r2SCAN meta-GGA predicts that CaLaPdAg [F-43m] has a volume of the conventional unit cell of 395.2 Å³ and a number of formula units Z of 4.
PET-OMAD-S (machine-learned potential) gives TaWC2 [P-6] a volume of the conventional unit cell (12 atoms) of 137.3 Å³ and a volume per atom of 11.45 Å³.
PET-OMat-S (machine-learned potential) gives TaNbVSi6 [P2] a volume of the conventional unit cell (Z = 1) of 127.4 Å³.
r2SCAN+rVV10 gives Zr2CO6 [P-1] a volume of the conventional unit cell of 891.4 Å³ and a number of formula units Z of 8.
PET-OMAD-S (machine-learned potential) gives TiHf5S6 [P-62m] a volume of the conventional unit cell of 195.7 Å³ and a number of atoms in the cell of 12.
HSE06 hybrid DFT gives Ga3NiSc3Ge2 [P-62m] a volume of the conventional unit cell of 151.3 Å³ and a number of atoms in the cell of 9.
r2SCAN meta-GGA gives antiperovskite AlLa3C a volume of the conventional unit cell (Z = 1) of 142.2 Å³ and a volume per atom of 28.43 Å³.
r2SCAN+D3(BJ)-ATM predicts that BeCdSeTe [Pmm2] has a volume of the conventional unit cell (4 atoms) of 100.3 Å³ and a volume per atom of 25.08 Å³.
r2SCAN meta-GGA predicts that AgLaAlCa [P4mm] has a volume of the conventional unit cell of 105.8 Å³ and a number of atoms in the cell of 4.
r2SCAN+rVV10 predicts that InSiI5 [P1] has a volume of the conventional unit cell of 593.9 Å³ and a number of atoms in the cell of 14.
mBEEF predicts that PbLiSb [P4/nmm] has a volume of the conventional unit cell (Z = 2) of 148.6 Å³ and a volume per atom of 24.77 Å³.
DFT-LDA gives Ta6CN2 [P312] a volume of the conventional unit cell (9 atoms) of 116.9 Å³.
OFR2 gives PtIr2Zr [P4/mmm] a volume of the conventional unit cell of 62.00 Å³ and a number of atoms in the cell of 4.
MACE-MPA-0 (machine-learned potential) predicts that Sn2Rh [I4/mcm] has a volume of the conventional unit cell of 241.6 Å³ and a number of atoms in the cell of 12.
GAM gives Ga2Y [I4_1/amd] a volume of the conventional unit cell (Z = 4) of 256.9 Å³.
PBE+D3 gives Ga [Fm-3m] a volume of the conventional unit cell of 74.03 Å³, a number of atoms in the cell of 4 and a volume per atom of 18.51 Å³.
r2SCAN meta-GGA gives ZnCs4As2 [R-3m] a volume of the conventional unit cell (hexagonal axes) of 964.5 Å³ and a number of atoms in the cell of 21.
HSE06 hybrid DFT gives AuAgFe4Y6 [I4/mmm] (remark: doubtful: it relaxed to a cell whose proportions differ from the given one's by over 8%) a volume of the conventional unit cell of 557.0 Å³ and a number of atoms in the cell of 24.
r2SCAN meta-GGA gives MoCrB4 [P3m1] a volume of the conventional unit cell (18 atoms) of 153.0 Å³ and a volume per atom of 8.500 Å³.
PET-MAD-S 1.6 (machine-learned potential) gives CsCl-type LaIn [Pm-3m] a volume of the conventional unit cell of 61.03 Å³ and a number of atoms in the cell of 2.
HSEsol gives HfMgSr2O5 [Ima2] a volume of the conventional unit cell of 513.4 Å³ and a number of atoms in the cell of 36.
HISS predicts that Cd2SiGeP2Bi2 [C2] has a volume of the conventional unit cell of 427.5 Å³, a number of formula units Z of 2 and a volume per atom of 26.72 Å³.
DFT (PBEsol) gives Ag4Te3 [R-3m] a volume of the conventional unit cell (hexagonal axes, Z = 3) of 492.6 Å³ and a volume per atom of 23.46 Å³.
r2SCAN meta-GGA predicts that RhLaCa2 [Cmcm] has a volume of the conventional unit cell (16 atoms) of 510.2 Å³.
DFT (PBE) predicts that IrLi2As [F-43m] has a volume of the conventional unit cell (Z = 4) of 212.6 Å³.
bond-order (force field) gives wurtzite cadmium telluride [P6_3mc] a volume of the conventional unit cell of 136.4 Å³, a number of atoms in the cell of 4 and a volume per atom of 34.09 Å³.
r2SCAN meta-GGA predicts that La3Ag3Al2 [Cmcm] has a volume of the conventional unit cell of 817.3 Å³ and a number of atoms in the cell of 32.
r2SCAN+rVV10 gives ZnAg2GeSe4 [I-4] a volume of the conventional unit cell (16 atoms) of 390.6 Å³.
DFT (PBEsol) predicts that InTaSe4 [Cmmm] has a volume of the conventional unit cell (12 atoms) of 304.6 Å³.
OFR2 predicts that TiV3 [Fm-3m] has a volume of the conventional unit cell (Z = 4) of 223.1 Å³.
PET-MAD-S 1.6 (machine-learned potential) predicts that CuTiB [P-3m1] has a volume of the conventional unit cell (6 atoms) of 69.25 Å³.
DFT (PBE) predicts that GaOs2Sc [Fm-3m] has a volume of the conventional unit cell of 245.9 Å³ and a number of formula units Z of 4.